Computed values

At the r2SCAN meta-GGA level, melilite-type La$_{2}$Be$_{2}$GeO$_{7}$ shows a molar heat capacity at constant volume at 50 K of 28 J/(mol K), a molar heat capacity at constant volume at 100 K of 82 J/(mol K), a molar heat capacity at constant volume at 200 K of 163 J/(mol K), a molar heat capacity at constant volume at 298 K of 212 J/(mol K), a molar heat capacity at constant volume at 600 K of 270 J/(mol K) and a molar heat capacity at constant volume at 1000 K of 288 J/(mol K).

At the r2SCAN+rVV10 level, a-Sn$_{0.55}$Si$_{0.28}$In$_{0.17}$O$_{x}$ (remark: a learned potential made the glass) shows a vibrational entropy at 300 K of 2.24 k_B per atom and an energy of zero-point motion of 77.5 meV/atom.

According to r2SCAN meta-GGA, Zr$_{4}$AuGe (P4/mcc) has an E above hull of 48 meV/atom, a cohesion energy of 5.59 eV atom⁻¹, a N(E$_{F}$) of 0.93 per eV per atom, a γ$_{bare}$ of 13.20 mJ/(mol K²), a density ρ of 8.50 g cm⁻³ and a DFT+SOC formation energy of -0.602 eV atom⁻¹.

According to r2SCAN meta-GGA, Y$_{3}$AuIn$_{3}$Ge$_{2}$ (P-62m) has an E above hull of 47 meV/atom, a cohesion energy of 4.13 eV atom⁻¹, a N(E$_{F}$) of 0.55 per eV per atom, a γ$_{bare}$ of 11.79 mJ/(mol K²), a density ρ of 7.70 g cm⁻³ and a DFT+SOC formation energy of -0.719 eV atom⁻¹.

According to DFT (PBEsol), CuAlO$_{2}$ (C2/m) has a linear CTE α$_{avg}$ (300 K) of 6.370 ppm/K, a Grüneisen parameter at 300 K of 1.121, a C$_{p}$(300 K) of 71.40 J/(mol K) and an entropy (298.15 K) of 65.60 J/(mol K). As measured, CuAlO2 (R-3m) has a standard entropy of 16 cal/(mol K) (298 K). As measured, CuAlO2 (delafossite, R-3m) has a linear thermal expansion coefficient of 4.1 10⁻⁶/K (along c, 298 to 1273 K).

At the DFT (PBEsol) level, Ag$_{3}$Al (P-6m2) shows a wavenumber of the lowest-lying optical phonon at the Brillouin zone centre (negative if imaginary) of 62.17 cm-1, a linear CTE α$_{avg}$ (300 K) of 17.00 ppm/K, a basal-plane linear expansion coefficient α$_{⊥}$ at 300 K of 18.60 ppm/K, a linear thermal expansivity along c at 300 K of 13.81 ppm/K, a Grüneisen parameter at 300 K of 2.366 and a C$_{p}$(300 K) of 99.52 J/(mol K). Measurements on Ag3Al (P4332) find a heat capacity of 101 J/(mol K) (298 K). Measurements on Ag3Al (cubic) find a linear thermal expansion coefficient of 21.1 10⁻⁶/K (298 K).

At the PET-OMAD-S (machine-learned potential) level, SrSnSe$_{2}$ (R-3m) shows a wavenumber of the lowest-lying optical phonon at the Brillouin zone centre (negative if imaginary) of 58.86 cm-1, a linear CTE α$_{avg}$ (300 K) of 17.34 ppm/K, a Grüneisen parameter at 300 K of 1.768, a C$_{p}$(300 K) of 100.32 J/(mol K) and an entropy (298.15 K) of 179.72 J/(mol K).

At the r2SCAN meta-GGA level, TiMnFe2 (P4/mmm) shows an E above hull of 124 meV/atom, a cohesion energy of 4.35 eV atom⁻¹, a N(E$_{F}$) of 0.92 per eV per atom, a γ$_{bare}$ of 8.68 mJ/(mol K²) and a density ρ of 6.75 g cm⁻³.